Calculated properties

[DFT (r2SCAN)] CuGa4Al (space group I4/mcm): interband contribution to ε2 at 3 eV = 12, interband contribution to ε2 at 5 eV = 3.6
[DFT (r2SCAN)] RuCo4Hf (space group F-43m): saturation magnetization = 1.16 T, spin polarization P at the Fermi energy = -51 %
[DFT-PBEsol] Al5N2P3 (space group R3m): lowest zone-center optical phonon frequency (negative if imaginary) = 69.35 cm-1
[r2SCAN+U] CoNiMg14O16 (space group Pmmm), temp. 600 K: phononic part of the thermal conductivity for heat flow along the crystallographic a axis = 16 W/(m·K), b-axis lattice thermal conductivity = 17 W/(m·K), κL,c = 14 W/(m·K)
[r2SCAN+rVV10] TiTe3 (space group P21/m): plasma frequency ωp = 3.65 eV, √⟨v_F²⟩ = 6.50 ×10⁵ m/s, electrical resistivity times electron MFP = 27.5 ×10⁻¹⁶ Ω m², smallest principal plasma frequency = 0.80 eV, largest principal plasma frequency = 5.71 eV, product of resistivity and electron mean free path along the most favourable axis = 13.2 ×10⁻¹⁶ Ω m²
[r2SCAN with HSE06 band edges] Au3Y3Sb4 (space group I-43d), point defect Au_Y, at the chemical potential limit most favorable to the defect (remark: further charges may be stable): E_form at the VBM (q = 0) = 1.91 eV, E_form at the VBM (q = -1) = 2.04 eV, E_form at the VBM (q = -2) = 2.19 eV
[DFT (r2SCAN)] Ir6TaTi5 (space group Immm): Fermi-level DOS including spin-orbit effects = 0.58 per eV per atom, spin-orbit-corrected cohesive energy E_coh = 6.67 eV/atom
[r2SCAN+rVV10] Tl2CdGeTe4 (space group I-42m): enthalpy of formation = -0.33 eV/atom
[r2SCAN+rVV10] P63/mmc Mg(10-11) on Ia-3 La2O3(110) (remark: this method failed a lab check: work of separation): work per unit area to separate the interface into two free surfaces = 0.98 J/m^2
[PBE0] monoclinic HfO2 (space group P21/c), (Sr_Hf–W_Hf) defect complex: (0/−) acceptor level above the valence band = 3.72 eV, (−/2−) double acceptor level above the valence band = 4.38 eV, (2−/3−) triple acceptor level above the valence band = 5.94 eV
[DFT (r2SCAN)] ordered Ba0.5Sr0.5In0.25Ga0.75Al (space group I4mm), +1.5% [110]/[001] shear strain: lowest zone-center optical phonon frequency (negative if imaginary) = 65.93 cm-1
[r2SCAN+rVV10] NaBr·H2O (space group Pmma): 2p orbital population per O atom (occupied states) = 5.0, O 2p-band center vs. VBM (occupied states) = -4.01 eV, 1s orbital population per H atom (occupied states) = 0.4, H 1s-band center vs. VBM (occupied states) = -6.68 eV, 4p orbital population per Br atom (occupied states) = 5.7, Br 4p-band center vs. VBM (occupied states) = -0.62 eV
[DFT (r2SCAN)] Ti2Sc3N4(201) slab (space group C2/m): E_vac − EF = 3.11 eV
[DFT (r2SCAN)] InAuHf6 (space group Pm-3): smallest hafnium–hafnium separation d_min = 2.71 Å, Hf–Au nearest-neighbor distance = 3.07 Å, Hf–In nearest-neighbor distance = 3.09 Å
[HSE06 with spin–orbit coupling] CuAgSr2O4 (space group P4/mmm), p-type conduction: Seebeck coefficient S at T = 900 K and doping concentration 1e+18 cm⁻³ = 38 μV K⁻¹, Seebeck coefficient S at T = 900 K and doping concentration 1e+19 cm⁻³ = 38 μV K⁻¹, Seebeck coefficient S at T = 900 K and doping concentration 1e+20 cm⁻³ = 39 μV K⁻¹, Seebeck coefficient S at T = 900 K and doping concentration 1e+21 cm⁻³ = 40 μV K⁻¹
[r2SCAN+rVV10 and r2SCAN] 2H-WTe2: frequency ω of the strongest infrared-active mode = 200 cm-1, IR intensity of the most intense mode = 117 km/mol, ΣI_IR = 129 km/mol, highest polar longitudinal optical phonon frequency = 246 cm-1